Simulation summary

SrCaMnWO6 in F-43m
functional: r²SCAN+U shifted to the HSE06 gap
α at 589 nm (direct transitions only): 0.00 per μm
ideal solar cell efficiency η (thickness L = 0.5 μm, direct absorption): 6.3 %

Hg2Zn2OF6 in Fd-3m
functional: r²SCAN shifted to the HSE06 gap
α at 589 nm (direct transitions only): 0.00 per μm
ideal solar cell efficiency η (thickness L = 0.5 μm, direct absorption): 0.3 %

Sr24Ta8O43 in #1
functional: r²SCAN shifted to the HSE06 gap
α at 589 nm (direct transitions only): 0.0099 per μm

KSrHgBi in #216
functional: r²SCAN shifted to the HSE06 gap + spin-orbit coupling
α at 589 nm (direct transitions only): 74 per μm
ideal solar cell efficiency η (thickness L = 0.5 μm, direct absorption): 17.2 %

Rb2CuAsCl6 in Fm-3m
functional: r²SCAN+rVV10 shifted to the HSE06 gap
α at 589 nm (direct transitions only): 0.00 per μm
ideal solar cell efficiency η (thickness L = 0.5 μm, direct absorption): 3.7 %

ordered Cd0.25Zn0.75Te in #215
functional: r²SCAN shifted to the HSE06 gap + spin-orbit coupling
α at 589 nm (direct transitions only): 2.4 per μm
ideal solar cell efficiency η (thickness L = 0.5 μm, direct absorption): 24.4 %

ZnMnFe4O8 in #216
functional: r²SCAN+U shifted to the HSE06 gap
α at 589 nm (direct transitions only): 0.29 per μm
ideal solar cell efficiency η (thickness L = 0.5 μm, direct absorption): 14.1 %

BaSe (barium monoselenide) in #221
functional: r²SCAN+rVV10 shifted to the HSE06 gap
α at 589 nm (direct transitions only): 0.00 per μm
ideal solar cell efficiency η (thickness L = 0.5 μm, direct absorption): 15.5 %